At the r²SCAN level, intermetallic Sc2CoSn6 (space group Cmmm, no. 65) shows an absorption cross section per particle volume (C_abs/V) for a small sphere immersed in water, 400 to 700 nm of 12 μm²/μm³ and an absorption cross section per particle volume (C_abs/V) for a small sphere immersed in water, 700 to 1350 nm of 4.9 μm²/μm³.

At the r²SCAN shifted to the HSE06 gap level, LiScCoSb (lithium scandium cobalt antimonide) (space group F-43m, no. 216) shows a 589 nm absorption coefficient due to k-conserving transitions of 38 per μm and an ideal solar cell efficiency for a 0.5 μm thick absorber with direct absorption only of 22.7 %.

At the r²SCAN level, Ta6Mn5Co (space group Immm) shows a calculated electronic band gap Eg with SOC included of 0.00 eV.

At the r²SCAN level, copper on the cobalt site (next to 5 Co, 1 Ru and 8 Si) in RuCo4Si5 (ruthenium cobalt silicide) (space group P4/mmm, no. 123) (1-in-16 replacement) (remark: doubtful) shows a total magnetic moment per cell of 13.2 μB.

According to r²SCAN, Sc3C2 (scandium carbide) (space group P-3m1, no. 164) (at a pressure of 5 GPa) has an a-axis length of 3.323 Å, a c-axis length of 8.156 Å, a crystallographic density Dx of 3.383 g/cm3, an average nearest-neighbor distance of 2.221 Å, a shortest bond length from Sc to its first coordination sphere of 2.177 Å and a maximum first-shell bond length around scandium of 2.396 Å.

According to r²SCAN+rVV10, Sr2SnS4 (strontium tin sulfide) (space group Pnma, no. 62) has a number of electrons in occupied 5s states per Sn atom of 1.1, an occupied Sn 5s band center relative to the valence band maximum of -7.67 eV, a number of electrons in occupied 5p states per Sn atom of 2.0, a number of electrons in occupied 3p states per S atom of 5.1 and an occupied S 3p band center relative to the valence band maximum of -1.15 eV.

According to r²SCAN, the 155Gd Mössbauer parameters of EuGd2BeO5 (europium gadolinium beryllium oxide) (space group P2_1/c, no. 14) has a mean IS (vs. SmPd3 source) of 0.56 mm/s.

At the r²SCANh level, a neutral O vacancy (site 1 of 8) in HfSn2GeO8 (space group Cm) (36-atom cell) shows a calculated widest gap in the density of states around EF of 3.571 eV and a calculated gap between the highest occupied and lowest unoccupied levels of 3.571 eV.

According to r²SCAN+rVV10, VS3 (vanadium sulfide) (space group P2_1/m, no. 11) has a main component Vzz of the EFG tensor at V of 7.65 ×10²¹ V/m², a V-site field-gradient asymmetry parameter of 0.01, a magnitude of the V quadrupole coupling constant of 9.62 MHz and a highest V NQR frequency of 2.06 MHz.

According to GGA-PBEsol, BaCuSeF (space group P4/nmm, no. 129) (using the BaCuTeF cell parameters) (remark: without LO-TO splitting) has a top zone-centre optical mode of 229 cm-1.

According to r²SCAN+rVV10 with dielectric-dependent hybrid r²SCAN band edges, I-42d AgInS2(110) on I-42d AgAlSe2(110), fit 2 (remark: not checked against measurements) has a band offset VBM(film) − VBM(substrate) of 0.02 eV and a band offset CBM(film) − CBM(substrate) of -1.01 eV.

At the rVV10 level, Hf2TiTe6 (hafnium titanium telluride) (space group P-3m1, no. 164) (remark: without LO-TO splitting) shows a top zone-centre optical mode of 233 cm-1.

According to r²SCAN+rVV10, CuTa2F12 (copper tantalum fluoride) (space group P-1, no. 2) has an absolute value of the spin moment μS at the Cu site (SOC included) of 0.80 μB and a total spin mag. moment incl. SO coupling of 1.00 μB per formula unit.

At the r²SCAN level, Sc2O2Se (space group Fddd, no. 70) shows a number of electrons in occupied 3d states per Sc atom of 1.3, an occupied Sc 3d band center relative to the valence band maximum of -3.72 eV, a number of electrons in occupied 2p states per O atom of 4.9, an occupied O 2p band center relative to the valence band maximum of -4.08 eV, a number of electrons in occupied 4p states per Se atom of 4.8 and an occupied Se 4p band center relative to the valence band maximum of -1.80 eV.

At the optPBE-vdW level, ordered Cd0.2Zn0.8O(100) surface (space group I-4, no. 82) (7.3 Å thick film) shows a calculated minimum direct band gap of 0.904 eV.

According to r²SCAN+SOC, holes in KCdCl3 (space group Pnma) has a 600 K Seebeck coefficient when doped to 1e+18 carriers per cubic centimeter of 799 μV K⁻¹, a 600 K Seebeck coefficient when doped to 1e+19 carriers per cubic centimeter of 601 μV K⁻¹, a 600 K Seebeck coefficient when doped to 1e+20 carriers per cubic centimeter of 403 μV K⁻¹ and a 600 K Seebeck coefficient when doped to 1e+21 carriers per cubic centimeter of 207 μV K⁻¹.

At the r²SCAN level, Nb6CP2 (space group P2_1/c, no. 14) shows a perceptual lightness L* of 79, a CIELAB a* of 1, a b* of 1 and a colour coordinate C* (CIELAB) of 1.

According to r²SCAN, intermetallic Hf4Al3 (space group P6/mmm, no. 191) has a maximum phonon energy of 53 meV.

At the HSE level, an interstitial copper atom in amorphous TiO2 (averaged over sites) (remark: this method missed its lab check; a learned potential made the glass) shows an E_vert(+3→+2) referenced to the valence band maximum of 2.11 eV, an unrelaxed charge transition level, energy below E_CBM, +3 → +2 in the +3 geometry of 2.14 eV, an E_vert(+2→+1) referenced to the valence band maximum of 3.78 eV, an unrelaxed charge transition level, energy below E_CBM, +2 → +1 in the +2 geometry of 0.46 eV, an E_vert(+1→+2) referenced to the valence band maximum of 1.11 eV and an unrelaxed charge transition level, energy below E_CBM, +1 → +2 in the +1 geometry of 3.13 eV.

According to r²SCAN, Sc4SnC2Sb (space group P-6m2, no. 187) has an average volume per atom of 18.1 Å³ per atom.

At the r²SCAN+D3(BJ) level, SbS (space group P6_3mc, no. 186) shows an average volume per atom of 28.1 Å³ per atom.

At the r²SCAN+rVV10 with HSE06 band edges level, sodium on the tungsten site in 2H-tungsten diselenide shows a transition level ε(0/1-) measured from the VBM of 0.47 eV, a transition level ε(0/1-) measured down from the CBM of 1.03 eV, a transition level ε(1-/2-) measured from the VBM of 0.91 eV and a transition level ε(1-/2-) measured down from the CBM of 0.59 eV.

At the HISS+SOC level, Cu3Au-type Pt3Pb shows a minimum optical phonon frequency ω_min at the Γ point (imaginary modes negative) of 88.14 cm-1.

At the r²SCAN level, Ag6AlF12 (silver aluminum fluoride) (space group R-3, no. 148) shows an rms vibrational amplitude of silver in the c direction at 298 K of 0.134 Å, a u_rms,⊥c(Ag, 298 K) of 0.123 Å, an rms vibrational amplitude of aluminum in the c direction at 298 K of 0.116 Å, a u_rms,⊥c(Al, 298 K) of 0.103 Å, an rms vibrational amplitude of fluorine in the c direction at 298 K of 0.164 Å and a u_rms,⊥c(F, 298 K) of 0.168 Å.